When LaPrCr2O8 in I-4m2 is calculated with r2SCAN+U shifted to the HSE06 gap (remark: 4f levels left out), the computed offset of the absorption onset above the band gap is 0.14 eV, the optical absorption edge at 10 μm⁻¹ (direct transitions only) is 4.22 eV, the direct absorption coefficient at 589 nm is 0.00 per μm and the photovoltaic efficiency limit of a 0.5 μm film from direct optical transitions is 7.6 %.

When Cm2MoN4 in Fddd, no. 70 is calculated with r2SCAN shifted to the HSE06 gap, the computed offset of the absorption onset above the band gap is 0.38 eV, the optical absorption edge at 10 μm⁻¹ (direct transitions only) is 3.05 eV, the direct absorption coefficient at 589 nm is 0.31 per μm and the photovoltaic efficiency limit of a 0.5 μm film from direct optical transitions is 15.5 %.

When AsAu3S3 in R3c, no. 161 is calculated with r2SCAN shifted to the HSE06 gap, the computed offset of the absorption onset above the band gap is 0.34 eV, the optical absorption edge at 10 μm⁻¹ (direct transitions only) is 2.87 eV, the direct absorption coefficient at 589 nm is 0.00 per μm and the photovoltaic efficiency limit of a 0.5 μm film from direct optical transitions is 8.0 %.

We ran r2SCAN+rVV10 shifted to the HSE06 gap on Rb2ErPuTe4 in P2/m (remark: 4f levels left out) and found that its computed offset of the absorption onset above the band gap is 0.22 eV, its optical absorption edge at 10 μm⁻¹ (direct transitions only) is 3.13 eV, its direct absorption coefficient at 589 nm is 0.40 per μm and its photovoltaic efficiency limit of a 0.5 μm film from direct optical transitions is 14.8 %.

When Sn4SrTe6 in P1, no. 1 is calculated with r2SCAN+rVV10 shifted to the HSE06 gap, the computed offset of the absorption onset above the band gap is 0.37 eV, the optical absorption edge at 10 μm⁻¹ (direct transitions only) is 0.84 eV, the direct absorption coefficient at 589 nm is 36 per μm and the photovoltaic efficiency limit of a 0.5 μm film from direct optical transitions is 8.5 %.

We ran r2SCAN shifted to the HSE06 gap on AgBiCr2O8 in I-4, no. 82 and found that its computed offset of the absorption onset above the band gap is 0.01 eV, its optical absorption edge at 10 μm⁻¹ (direct transitions only) is 2.82 eV, its direct absorption coefficient at 589 nm is 0.00 per μm and its photovoltaic efficiency limit of a 0.5 μm film from direct optical transitions is 11.4 %.

We ran r2SCAN+rVV10 shifted to the HSE06 gap on Bi2Pb3Po2S4 in R-3m, no. 166 and found that its computed offset of the absorption onset above the band gap is 0.51 eV, its optical absorption edge at 10 μm⁻¹ (direct transitions only) is 1.67 eV, its direct absorption coefficient at 589 nm is 30 per μm and its photovoltaic efficiency limit of a 0.5 μm film from direct optical transitions is 16.4 %.

We ran r2SCAN+rVV10 shifted to the HSE06 gap on Cs3La2PuTe6 in C2/m, no. 12 and found that its computed offset of the absorption onset above the band gap is 0.52 eV, its optical absorption edge at 10 μm⁻¹ (direct transitions only) is 3.51 eV, its direct absorption coefficient at 589 nm is 0.00 per μm and its photovoltaic efficiency limit of a 0.5 μm film from direct optical transitions is 8.7 %.